DFT results

NaBeAlTe₃ in C2/c, #15 by r²SCAN+rVV10 -> net magnetic moment 0.00 μB/formula unit
C18H19Cl2FeN6O3S2 in Cc by PBEsol+SOC (remark: another spin order may be lower) -> net magnetisation per formula unit 1.00 μ_B
FeNi₂Cd₃ in Fd3̄m, #227 by DFT-PBE (remark: another spin order may be lower) -> magnetic moment 3.57 μB per formula unit
CaCu5-type YCo₅ by SCAN -> net magnetic moment 7.78 μB/formula unit
Hf₅B₂ in P6̄m2, #187 by DFT-r2SCAN -> total spin moment 0.00 μB per formula unit
CsGdBeS₃ in Cmcm, #63 by r²SCAN+rVV10 -> magnetic moment per formula unit 0.00 μB
Fe₂Co₃Cu₃ in P4̄m2, #115 by RPBE (remark: another spin order may be lower) -> magnetic moment per formula unit 10.47 μB
Ni2Pt8Cu3Zn2Al in P4/mmm by DFT-r2SCAN -> magnetic moment 0.00 μB/formula unit
La₃Y₂Si₅ in C2/m, #12 by DFT-r2SCAN (remark: the magnetic order is undecided) -> total magnetic moment 0.64 μB per formula unit
ScMg₂ in P6₃/mmc, #194 by DFT-r2SCAN (remark: the magnetic order is undecided) -> total spin moment 0.00 μB/formula unit
TaVMo₂S₆Se₂ in Pm, #6 by r²SCAN+D3(BJ) (remark: another spin order may be lower) -> total magnetic moment 1.81 μB per formula unit
Na₄NiTeO₆ in P1̄, #2 by DFT-r2SCAN -> total spin moment per formula unit 2.00 μB
Na₂SiO₃ in Cmc2₁, #36 by HSEsol -> total magnetic moment 0.00 μB per formula unit
Au₂ThF₆ in Ibam, #72 by r²SCAN+rVV10 -> total magnetic moment per formula unit 0.00 μB
full-Heusler MnCo₂Al by r²SCAN+rVV10 -> magnetic moment 4.13 μB/formula unit
Cs₂CdI₄ in I4̄2m, #121 by r²SCAN+rVV10 -> total magnetic moment 0.00 μB per formula unit